Computed values

Within r2SCAN+U, Na₃Ni₂SnO₆ in P-1 is found to have a 300 K effective density of valence-band states NV of 2.4e+20 cm^-3, a splitting between the top valence band and the next same-spin band of 0.00 eV and an energy distance to the opposite-spin VBM of 0.69 eV. C₅H₄N₂O₃S₂ in P-1 (at 2 GPa) was studied in r2SCAN+D3(BJ), where its directionally averaged hole effective mass (harmonic mean) equals 1.593 m0. Within HSE06 + SOC, In0.6875Ga0.3125As/In0.5Ga0.5As on AlAs0.5625Sb0.4375(001) is found to have an Ec(In₀.₅Ga₀.₅As) - Ec(In₀.₆₈₇₅Ga₀.₃₁₂₅As) of 0.124 eV, an Ev(In₀.₆₈₇₅Ga₀.₃₁₂₅As) - Ev(In₀.₅Ga₀.₅As) of 0.052 eV, a theoretical energy gap of In₀.₆₈₇₅Ga₀.₃₁₂₅As of 0.478 eV and a theoretical energy gap of In₀.₅Ga₀.₅As of 0.654 eV. potassium hexachlorotungstate(V) in C2/c was studied in HSE, where its theoretical Eg^dir equals 1.39 eV. Within r2SCAN+rVV10 with HSE06 band edges, an indium monovacancy in ordered CuIn₀.₅Al₀.₅Te₂ in I-42m (remark: further charges may be stable) is found to have a charge-state transition level (1-/0) referenced to the VBM of 0.06 eV, a charge-state transition level (1-/0) under the CBM of 1.14 eV, a charge-state transition level (2-/1-) referenced to the VBM of 0.37 eV, a charge-state transition level (2-/1-) under the CBM of 0.82 eV, a charge-state transition level (3-/2-) referenced to the VBM of 0.69 eV and a charge-state transition level (3-/2-) under the CBM of 0.50 eV. Within r²SCAN, Ir₂PdSi₂ in P4/mbm (on the lattice of Co2PdSi2) is found to have a bulk resistivity at room temperature of 9.7 micro-ohm cm. WIrB4 in P-6m2 was studied in r²SCAN, where its electric field gradient Vzz at W equals -29.7 ×10²¹ V/m² and its EFG asymmetry (W) equals 0.00. Within r²SCAN, Y2NiIrIn4 in Amm2 is found to have a n(In 5s) per atom summed over filled states of 1.1, a mean energy of the filled indium 5s states measured from the Fermi level of -6.09 eV, a n(In 5p) per atom summed over filled states of 2.3 and a mean energy of the filled indium 5p states measured from the Fermi level of -2.97 eV. Within r²SCAN, BiIrS₂ in R-3m is found to have a Re(ε) at 633 nm of 7.3 and a dielectric loss factor ε″ at 633 nm wavelength of 13. Within GGA-PBEsol, Sr2AsI in R-3m is found to have an average volume per atom of 34.6 Å3/atom. Pnma SrGd2O4(100) on Pnma Ca3AsN(110) was studied in r2SCAN+rVV10, where its work of separation per unit area equals 1.49 J/m², its shortest interatomic distance across the interface equals 2.17 Å and its dipole potential step across the interface equals -0.96 eV. Within r²SCAN, C15 TiCo₂ is found to have a shear modulus of 79.6 GPa, a Young's modulus E of 208 GPa, a Poisson ratio (ν) of 0.31, a mass density of 7.36 g/cm^3, a bulk modulus of 178 GPa and an elastic anisotropy (universal index) of 0.52.